First-principles data

monoclinic silver(I,III) oxide(111) surface by r²SCAN => surface energy 0.82 J m-2
WCaSrBaO6 (space group P222) by r²SCAN => Vzz at the Ca nucleus 0.198 ×10²¹ V/m², EFG asymmetry parameter η at the Ca site 0.96, absolute value of eQV_zz/h at the calcium nucleus 0.195 MHz, highest Ca NQR frequency 0.038 MHz, Vzz at the W nucleus 1.36 ×10²¹ V/m², EFG asymmetry parameter η at the W site 0.99
ScTaO4 (scandium tantalate) (space group Pnc2), V_O, site 4c at 0.19 0.21 0.29 by HSE (remark: further charges may be stable) => (2+/+) CTL above the VBM 3.71 eV, (2+/+) CTL below the CBM 1.53 eV, (+/0) CTL above the VBM 4.31 eV, (+/0) CTL below the CBM 0.93 eV
SnPdBaSb (space group Cmcm) by r2SCAN+rVV10 => worst-axis ρ0λ 47.4 ×10⁻¹⁶ Ω m²
InSbO4·H2O (space group P-1) by r²SCAN => formation energy per atom -1.33 eV/atom
C24H26Cr (space group P-1) by r2SCAN+rVV10 => magnetic moment 0.00 μB/atom
Ga2Ag3Sr2 (space group Cmcm) by r²SCAN (remark: metallic, and in good metals electrons carry most of the heat) => Pugh's ductility index (B/G) 2.62, longitudinal sound velocity 3.42 km/s, shear wave velocity 1.72 km/s, mean sound velocity vm 1.93 km/s, Debye characteristic temperature 199 K, minimum lattice thermal conductivity κ_min 0.46 W m-1 K-1
Cr2MnNa3S6 (space group C2/m) by r²SCAN => V/N 18.1 Å³/atom
NbTiAs (space group Pmmn) by r²SCAN => Ti 3d partial density of states at the Fermi level per eV per Ti atom 1.07, Nb 4d partial density of states at the Fermi level per eV per Nb atom 0.49, As 4s partial density of states at the Fermi level per eV per As atom 0.010, As 4p partial density of states at the Fermi level per eV per As atom 0.084
YDyO3 (space group C2) by r²SCAN => shear modulus of elasticity 67 GPa, elastic modulus 175 GPa
IrLa3NSe (space group P21/m) by r2SCAN+rVV10 => 11 component of the elastic stiffness tensor in Voigt notation 70.3 GPa, 12 component of the elastic stiffness tensor in Voigt notation 42.1 GPa, 13 component of the elastic stiffness tensor in Voigt notation 29.5 GPa, 22 component of the elastic stiffness tensor in Voigt notation 108 GPa, 23 component of the elastic stiffness tensor in Voigt notation 28.1 GPa, 33 component of the elastic stiffness tensor in Voigt notation 73.9 GPa
Fe4BaO7 (space group P63/m) by r2SCAN+U and HSE06 => optical dielectric constant 4.64, ionic part of the relative permittivity 9.88, RI 2.15, double refraction 0.032, below-bandgap Fresnel reflectance 0.134, high-frequency polarizability α∞ 20.9 Å³ per formula unit